First-principles data

formula	symmetry	theory	remark	result
La2NBi	P4/nmm	PBEsol	-	volume of the unit cell (Z = 2) 214.3 Å³; volume per atom 26.79 Å³
C11H9O10	#147	r2SCAN	-	volume of the unit cell (Z = 2) 726.0 Å³; volume per atom 12.10 Å³
YAgSn	P63mc	r2SCAN+rVV10	-	volume of the unit cell (Z = 2) 140.6 Å³
Mo5Se8	#160	r2SCAN+rVV10	-	volume of the unit cell (hexagonal axes, 39 atoms) 847.5 Å³
SrNiPdSi	#186	PBEsol	-	volume of the unit cell 155.4 Å³; number of formula units Z 2
Fe5CoGe6	#10	r2SCAN	-	volume of the unit cell 173.6 Å³; number of formula units Z 1; volume per atom 14.47 Å³
In2GaScAs4	#156	PBEsol	-	volume of the unit cell (8 atoms) 214.3 Å³
Sr2Bi	#122	r2SCAN	-	volume of the unit cell (24 atoms) 1032 Å³; volume per atom 42.99 Å³
TiIn	Imma	SevenNet-0 (machine-learned potential)	-	volume of the unit cell (Z = 4) 158.0 Å³; volume per atom 19.75 Å³
Ni5Ge	#67	MACE-MPA-0 (machine-learned potential)	-	volume of the unit cell (24 atoms) 269.6 Å³
HfGeO4	#31	CHGNet 0.3.0 (machine-learned potential)	-	volume of the unit cell (Z = 2) 134.4 Å³; volume per atom 11.20 Å³
La3InS6	#146	SCAN+rVV10	-	volume of the unit cell (hexagonal axes) 816.7 Å³; number of atoms in the cell 30
SrMgZnGa2	#119	PBEsol	-	volume of the unit cell 213.9 Å³; number of atoms in the cell 10
Cu2In3	#164	r2SCAN	-	volume of the unit cell (5 atoms) 96.19 Å³; volume per atom 19.24 Å³
LaAu2ZnGa	#22	optB88-vdW	doubtful: it relaxed to a cell whose proportions differ from the given one's by over 8%	volume of the unit cell 432.7 Å³; number of formula units Z 4
Sr9In2As6Te3	Aem2	r2SCAN+rVV10	-	volume of the unit cell (80 atoms) 2586 Å³; volume per atom 32.33 Å³